DFT results

nickel zirconium tin oxide (Ni2ZrSnO6) (No. 146) was studied in r2SCAN+U, where its bulk elastic modulus equals 190 GPa. Within r2SCAN+rVV10, lanthanum silver telluride (LaAgTe2) (No. 14) is found to have a bulk elastic modulus of 47 GPa. the Ta-Nb-Co compound Ta3NbCo2 (No. 42) was studied in HSE06, where its bulk elastic modulus equals 234 GPa. MgZnSi2Sb4 (I-4) was studied in PET-OMAD-S (machine-learned potential), where its bulk elastic modulus equals 50 GPa. Within r2SCAN, the Nb-Pt-Au compound NbPtAu (No. 63) is found to have a bulk elastic modulus of 222 GPa. Sr2YBiO6 (P21/c) was studied in r2SCAN, where its bulk elastic modulus equals 130 GPa. calcium lanthanum boride (CaLaB12) (No. 225) was studied in r2SCAN, where its bulk elastic modulus equals 169 GPa. Within r2SCAN, NbV2Rh (Ama2) is found to have a bulk elastic modulus of 223 GPa. Within r2SCAN, Ti3ZnN (Cmcm) is found to have a bulk elastic modulus of 160 GPa. the Sr-Ca-Ni compound SrCa3Ni2 (No. 12) was studied in r2SCAN+rVV10, where its bulk elastic modulus equals 21 GPa. Within r2SCAN+rVV10, Mg6Li8Rb5H8F17 (No. 38) is found to have a bulk elastic modulus of 61 GPa. Within r2SCAN, the Y-Pd-Pt compound Y3Pd2Pt (No. 11) is found to have a bulk elastic modulus of 97 GPa. Within r2SCAN+rVV10, C30H24CdN4O8 (No. 2) is found to have a bulk elastic modulus of 18 GPa. magnesium palladium bismuth antimonide (Mg8Pd40BiSb7) (No. 139) was studied in r2SCAN, where its bulk elastic modulus equals 139 GPa. Within r2SCAN+rVV10, lanthanum yttrium sulfide (La2Y2S3) (No. 12) is found to have a bulk elastic modulus of 72 GPa. magnesium mercury oxide (MgHgO2) (No. 166) was studied in r2SCAN, where its bulk elastic modulus equals 109 GPa.